First-principles data

Calculations on Al$_5$HfTaTi [P4/mmm] with AM05 yield a unit cell volume of 131.3 Å³, a number of formula units Z of 1 and a volume per atom of 16.41 Å³.
Calculations on Al$_2$InSb$_3$ [P3m1] with PET-MAD-S 1.6 (machine-learned potential) yield a cell volume V (Z = 1) of 187.4 Å³.
Calculations on Pb$_2$SSe [P4/mmm] with PET-OMAD-S (machine-learned potential) yield a unit cell volume of 108.4 Å³ and a number of atoms in the cell of 4.
Calculations on Zn$_6$Ir$_3$Mg$_2$ [C2/m] with PET-OMAD-S (machine-learned potential) yield a conventional cell volume (22 atoms) of 309.3 Å³.
With r²SCAN, we obtain for Sn$_3$Rb [P6$_3$/mmc] a volume of the unit cell (8 atoms) of 293.8 Å³.
With PET-OMat-S (machine-learned potential), we obtain for CdMgSSe [P3m1] a conventional cell volume of 105.6 Å³, a number of formula units Z of 1 and a volume per atom of 26.40 Å³.
Calculations on PbSiC2 [R3m] with PBEsol yield a unit cell volume (hexagonal axes) of 167.7 Å³, a number of atoms in the cell of 12 and a volume per atom of 13.98 Å³.
Calculations on AlAs (aluminum arsenide) with r2SCAN+D3(BJ) yield a volume of the unit cell (8 atoms) of 181.2 Å³ and a volume per atom of 22.64 Å³.
With PBEsol, we obtain for Ca3ZnO4 [Pm-3m] a unit cell volume (Z = 1) of 101.7 Å³ and a volume per atom of 12.71 Å³.
Calculations on GdPd2Al3 [P6/mmm] with r²SCAN yield a unit cell volume of 105.7 Å³ and a number of atoms in the cell of 6.
Calculations on Nb3VC2Si2 [Pm] with r²SCAN yield a unit cell volume of 107.0 Å³ and a number of atoms in the cell of 8.
With PET-MAD-S 1.6 (machine-learned potential), we obtain for Sn$_6$S$_2$SeTe$_3$ [C2/m] a unit cell volume of 693.9 Å³ and a number of atoms in the cell of 24.
Calculations on AlY$_2$Si [Amm2] with MS1 yield a conventional cell volume of 188.9 Å³ and a number of atoms in the cell of 8.
With r2SCAN+D3(BJ), we obtain for W$_4$Se$_7$S [Cm] a conventional cell volume of 485.4 Å³, a number of formula units Z of 2 and a volume per atom of 20.23 Å³.
With r²SCAN, we obtain for V$_4$BiEu$_3$O$_{16}$ [C222] a volume of the conventional unit cell of 673.4 Å³ and a number of formula units Z of 2.
Calculations on Er$_4$I$_5$ [C2/m] with r2SCAN+rVV10 yield a unit cell volume (Z = 2) of 595.1 Å³.
Calculations on FeMnSi$_2$ [P2$_1$] with r²SCAN yield a unit cell volume of 90.80 Å³, a number of atoms in the cell of 8 and a volume per atom of 11.35 Å³.
Calculations on GaAlZn$_2$Ag$_2$Se$_6$ [P1] with BEEF-vdW yield a volume of the unit cell (12 atoms) of 305.9 Å³ and a volume per atom of 25.49 Å³.
With MS1, we obtain for Al$_5$Ru [P$\bar{6}$2m] a volume of the conventional unit cell of 88.82 Å³ and a number of atoms in the cell of 6.
Calculations on SbSeI (antimony selenoiodide) [Pnma] with r2SCAN+D3(BJ) yield a unit cell volume of 385.0 Å³ and a number of atoms in the cell of 12.
With r²SCAN, we obtain for InPd$_2$Te$_3$ [R$\bar{3}$m] a conventional cell volume (hexagonal axes, Z = 6) of 1009 Å³.
With r²SCAN, we obtain for NpPdSr$_2$O$_6$ [C2/m] a volume of the unit cell (Z = 2) of 299.8 Å³.
With r2SCAN+rVV10, we obtain for dolomite-type BaSnB$_2$O$_6$ a unit cell volume (hexagonal axes) of 382.8 Å³ and a number of atoms in the cell of 30.
Calculations on Ga$_2$HgTe$_2$Se$_2$ [P1] with r²SCAN yield a conventional cell volume of 206.6 Å³ and a number of formula units Z of 1.
Calculations on ulexite (NaCaB$_5$O$_6$(OH)$_6$·5H$_2$O) with PBE yield a cell volume of 701.6 Å³, a number of formula units Z of 2 and a volume per atom of 8.770 Å³.
With PBEsol, we obtain for Rh$_2$CaSi$_2$ [I4/mmm] a unit cell volume (10 atoms) of 163.4 Å³.
With r2SCAN+rVV10, we obtain for TbTl$_2$KBr$_6$ [R3] a volume of the unit cell (hexagonal axes, 30 atoms) of 1094 Å³ and a volume per atom of 36.46 Å³.
Calculations on CrPdTe$_4$ [P2/m] with r²SCAN yield a volume of the conventional unit cell of 157.9 Å³, a number of formula units Z of 1 and a volume per atom of 26.31 Å³.
With r2SCAN+D4, we obtain for GeBr$_2$Cl$_2$ [F$\bar{4}$3m] a conventional cell volume (Z = 8) of 1353 Å³.
With PBEsol, we obtain for uvarovite garnet Cr$_2$Ca$_3$Si$_3$O$_{12}$ a cell volume (Z = 8) of 1715 Å³ and a volume per atom of 10.72 Å³.
Calculations on SrGaGeH [P3m1] with PET-OMAD-S (machine-learned potential) yield a unit-cell volume (Z = 1) of 74.19 Å³ and a volume per atom of 18.55 Å³.
Calculations on Cr$_2$MgB$_2$ [I4/mmm] with r²SCAN yield a unit cell volume of 112.6 Å³ and a number of atoms in the cell of 10.